Task: estimate the r2SCAN+rVV10 and r2SCAN result for Cu2MoSe4 in I-42m (remark: signs depend on the cell's orientation).
Answer: piezoelectric strain coefficient (d14) -5.8 pC/N and piezoelectric strain coefficient (d36) 1.7 pC/N

Task: estimate the PET-OMat-S (machine-learned potential) result for ScAsS in P4/nmm.
Answer: volume 18.4 Å³ per atom

Task: estimate the r2SCAN+rVV10 with HSE06 band edges result for a Rb-on-Tb antisite defect in Rb2TbScTe4 in P2/m (in the growth that favours it most) (remark: further charges may be stable).
Answer: formation energy with Fermi level in mid gap 1.18 eV

Q: What does r²SCAN give for CMn2 in C2/m (spins 90° spiral)?
A: The net magnetic moment is 0.00 μB per atom.

Q: What does r2SCAN shifted to the HSE06 gap give for sodium lanthanum titanate in R3?
A: The onset of direct absorption at 1 per μm is 3.97 eV, the calculated onset above band gap is 0.16 eV, the onset of direct absorption at 10 per μm is 4.31 eV, the direct absorption at 589 nm is 0.00 per μm and the efficiency of an ideal solar cell 0.5 μm thick by direct absorption is 0.0 %.

Task: estimate the r²SCAN result for Ti6Pb2O in P-3m1.
Answer: states at Fermi level with spin-orbit coupling 0.75 per eV per atom

Q: What does DFT-LDA give for the (110) surface of Zn2CdS3 in Cmc21 (11.7 Å film) (remark: doubtful: it includes the strain energy of another functional's geometry)?
A: The surface energy is 0.56 J/m².

Task: estimate the r2SCAN+U+V (U and V by linear response) result for Fe2SnS4 in Pnma (element: Fe).
Answer: largest moment of an atom by r2SCAN+U+V 3.60 μB

Task: estimate the r2SCAN+rVV10 result for BiSb3Te3S3 in Cm.
Answer: energy above hull 31 meV/atom, cohesive energy 3.00 eV/atom, density 5.88 g/cm³ and formation energy with spin-orbit coupling -0.198 eV/atom

Task: estimate the Stillinger-Weber (force field) result for Hg5Se4Te in R3m (-1.2% uniaxial strain along [0001]).
Answer: lowest optical phonon at the zone centre (negative if imaginary) 24.32 cm⁻¹

Q: What does r²SCAN give for LaNiAl3 in I4mm?
A: The volume is 19.3 Å³ per atom.

Task: estimate the HSE result for ScSbSe3 in R3m.
Answer: calculated band gap 1.24 eV

Task: estimate the r2SCAN+rVV10 result for AgSn2Te4 in R-3m.
Answer: wavelength (dip in reflectance) 520 nm and reflectance (dip in reflectance) 38 %

Q: What does r2SCAN+rVV10 give for C17H13AgClN3S in P-1?
A: The mean electron effective mass is 7.20 electron masses.

Q: What does r²SCAN give for LaPdCu2Ga2 in Cmmm?
A: The reflectance (450 nm) is 45 %, the reflectance (550 nm) is 52 %, the reflectance (633 nm) is 59 % and the reflectance (650 nm) is 59 %.

Q: What does r²SCAN give for CaAgAuSn in F-43m?
A: The colour CIELAB (L*) is 90, the colour CIELAB (a*) is -1, the colour CIELAB (b*) is 14 and the colour CIELAB (C*) is 14.

Task: estimate the r2SCAN with HSE06 band edges result for OsW on amorphous HfO2 (remark: a learned potential made the glass; doubtful).
Answer: hole barrier 3.662 eV

Q: What does r2SCAN+rVV10 give for an Al(110) contact to single-layer ZrS2?
A: The unrelaxed work of separation is 0.942 J/m², the spacing is 2.325 Å, the work function of the contact is 4.045 eV and the change of vacuum level on adding the sheet is 1.173 eV.

Q: What does r2SCAN+rVV10 shifted to the HSE06 gap give for Rb4SrBr6 in R-3c?
A: The refractive index at long wavelengths is 1.66, the electronic permittivity is 2.74, the refractive index at 589 nm is 1.68, the birefringence at long wavelengths is 0.006, the birefringence at 589 nm is 0.006 and the Abbe number is 37.

Q: What does PET-OMat-S+D3(BJ) (machine-learned potential) give for InAlP2 in P3m1 (at 1 GPa)?
A: The lowest optical phonon at the zone centre (negative if imaginary) is 68.89 cm⁻¹, the mean lattice thermal conductivity at 300 K is 33.83 W/(m K), the lattice thermal conductivity across the c axis at 300 K is 37.71 W/(m K), the lattice thermal conductivity along the c axis at 300 K is 26.05 W/(m K) and the mean lattice thermal conductivity at 300 K with a single isotope of each element is 33.93 W/(m K).

Task: estimate the r²SCAN result for La2Cu4GaSi3 in P-4m2.
Answer: permittivity at 633 nm (ε1) 1.5 and permittivity at 633 nm (ε2) 17

Q: What does r²SCAN give for the (100) surface plane of CaSnO2S in P4mm (outermost layer a half-occupied layer of SnOS, subsurface CaO, from the bulk band edges)?
A: The surface electron affinity is 5.00 eV.

Q: What does r2SCAN and r2SCAN+rVV10 give for CdZnTe2 in Cm?
A: The static dielectric constant is 10.5.

Q: What does r2SCAN with HSE06 band edges give for a vacant N site in InGaN2 in I-42d (remark: further charges may be stable)?
A: The emission width at 300 K (electron capture at charge +2) is 0.41 eV.

Q: What does r²SCAN give for SbB2O4F in P32 (at 300 K)?
A: The frequency below which heat is carried in 100 nm grains (50%) is 63 cm-1 and the frequency below which heat is carried in 100 nm grains (90%) is 356 cm-1.

Q: What does r²SCAN give for Rh7Sn3B2 in Cmmm?
A: The volume is 14.4 Å³ per atom.

Task: estimate the r²SCAN result for melt-quenched amorphous N13W72Y15 (remark: a learned potential made the glass).
Answer: density 14.211 g/cm³ and formation energy 0.125 eV/atom

Q: What does r²SCAN give for the (041) surface of Pt5Al3 in Pbam (ending in Pt2Al over PtAl)?
A: The surface energy is 1.52 J/m².

Q: What does r2SCAN+rVV10 give for melt-quenched amorphous As15Ge7Se78 (remark: a learned potential made the glass; this method failed its lab check; its conductivities tend to be low)?
A: The Allen-Feldman thermal conductivity at 300 K is 0.136 W/(m K) and the thermal diffusivity at 300 K is 0.105 mm²/s.

Task: estimate the SevenNet-0 (machine-learned potential) result for CsRbAu2O4 in Amm2.
Answer: lowest optical phonon at the zone centre (negative if imaginary) 42.41 cm⁻¹

Task: estimate the HSE06 with spin–orbit coupling result for conduction electrons in strontium hafnium oxide in Cmcm.
Answer: Seebeck coefficient at 600 K (doping 1e+18 per cm³) -549 μV/K, Seebeck coefficient at 600 K (doping 1e+19 per cm³) -352 μV/K, Seebeck coefficient at 600 K (doping 1e+20 per cm³) -175 μV/K and Seebeck coefficient at 600 K (doping 1e+21 per cm³) -79 μV/K

Task: estimate the rVV10 result for a freestanding sheet of CoTeI in Pmmn (2 layers).
Answer: cleavage energy 0.42 J/m²